Calculated properties

## monoclinic Sn2CuY2 (space group C2/m)
DFT-r2SCAN results
shear modulus: 42.4 GPa
Young's modulus: 108 GPa
Poisson ratio: 0.27
density: 6.68 g/cm³
hydrostatic bulk modulus: 77.2 GPa
universal anisotropy index: 0.51

## A15 Nb3Si (space group Pm-3n), interstitial P
DFT-r2SCAN results
volume that one added P atom takes up: 18.2 Å³
change of the cell's net moment with one P atom added: 0.00 μB

## triclinic GaFrSeS (space group P-1)
r2SCAN+rVV10 results
hole mass (at 8° from b): 0.99 m_e
hole mass (at 11° from a): 2.7 m_e
hole mass (at 7° from the normal to the ab plane): 5.1 m_e

## SrGa2As2 (space group P2/m), O on As's site, site 2n at 0.26 0.5 0.53
r2SCAN with HSE06 band edges results
remark: further charges may be stable
transition level above valence band (+1/0): 0.17 eV
transition level below conduction band (+1/0): 0.65 eV
transition level above valence band (0/-1): 0.41 eV
transition level below conduction band (0/-1): 0.41 eV
transition level above valence band (-1/-3): 0.48 eV
transition level below conduction band (-1/-3): 0.35 eV

## C14H10N2O2 (space group P-1)
r2SCAN+rVV10 results
electrons per atom (filled shells, N 2p): 3.5
band centre from the valence band top (filled shells, N 2p): -3.03 eV

## tetragonal Ag2Ca4O (space group I4/mmm)
DFT-r2SCAN results
absorption of a small sphere in water (400 to 700 nm): 48 μm²/μm³
absorption of a small sphere in water (700 to 1350 nm): 7.1 μm²/μm³

## orthorhombic Nb2PbRb2O7 (space group Imm2)
DFT-r2SCAN results
electrons per atom (filled shells, Nb 4d): 2.6
band centre from the valence band top (filled shells, Nb 4d): -3.56 eV
electrons per atom (filled shells, O 2p): 4.9
band centre from the valence band top (filled shells, O 2p): -2.21 eV

## monoclinic FeAs2O6 (space group C2/m)
r2SCAN+U results
rms displacement at 298 K (O, a): 0.067 Å
rms displacement at 298 K (O, b): 0.068 Å
rms displacement at 298 K (O, c): 0.073 Å

## tetragonal ordered BeTe0.6Se0.4 (space group I-4m2)
AMSET without the carriers' screening of phonons (r2SCAN's bands fitted to HSE06's, with spin-orbit coupling) results
mobility of holes at 600 K by AMSET: 59 cm²/(V s)
peak power factor with holes at 600 K by AMSET: 11.8 μW/(cm K²)
Seebeck coefficient with 10¹⁹ holes per cm³ at 600 K by AMSET: 302 μV/K
peak figure of merit with holes at 600 K for an assumed lattice: 0.34
mobility of holes at 600 K by AMSET along the second-best axis: 71 cm²/(V s)
rate at which polar phonons scatter holes in the pure crystal at 600 K: 46.8 per ps

## trigonal Bi4As2Se3 (space group P-3m1)
r2SCAN+rVV10 results
formation energy: -0.2 eV/atom

## Cs2LiLuCl6 (space group Fm-3m)
r2SCAN+rVV10 results
elastic constant (C11): 42.9 GPa
elastic constant (C12): 19.0 GPa
elastic constant (C44): 18.0 GPa

## monoclinic UCeBa2O6 (space group C2/m)
r2SCAN+U results
mean Bader basin volume (Ba): 24.6 Å³
mean Bader basin volume (Ce): 17.6 Å³
mean Bader basin volume (U): 15.2 Å³
mean Bader basin volume (O): 15.4 Å³

## monoclinic cesium chromium tribromide (space group C2/c)
r2SCAN+U+rVV10 results
largest spin moment within a sphere: 3.55 μB
mean spin splitting in the top 1 eV of filled states: 0.062 eV
mean spin splitting in the bottom 1 eV of empty states: 0.096 eV
best other order less best altermagnet: -0.2 meV per magnetic atom

## ZnInVO4 (space group C2/m)
r2SCAN+U results
volume: 12 Å³/atom

## triclinic C13H13NO (space group P-1)
r2SCAN+rVV10 results
bulk over shear modulus: 2.32
longitudinal sound speed: 3.92 km/s
transverse sound speed: 2.05 km/s
mean sound speed: 2.29 km/s
Debye temperature: 332 K
minimum lattice thermal conductivity: 1.1 W/(m K)

## trigonal Zn6MgCa2 (space group P-3m1)
DFT-r2SCAN results
absorption of a small sphere in water (400 to 700 nm): 18 μm²/μm³
absorption of a small sphere in water (700 to 1350 nm): 1.9 μm²/μm³